ordered Mg0.5Cd0.5O in Pna2_1 (temperature: 900, bands: hse06, carriers: electrons, doping: 19) was studied in AMSET without the carriers' screening of phonons (r²SCAN's bands fitted to HSE06's, with spin-orbit coupling), where its thermoelectric power from AMSET for 10¹⁹ electrons/cm³ at 900 K equals -285 μV K⁻¹, its maximum n-type power factor at 900 K (AMSET) equals 2.9 μW/(cm K²), its n-type PF_max at 900 K (AMSET, best axis) equals 3.0 μW/(cm K²), its n-type power factor anisotropy at 900 K (AMSET, best-axis peak over worst-axis value at the same doping) equals 1.0 and its maximum figure of merit zT under electron doping at 900 K using an assumed lattice thermal conductivity equals 0.21.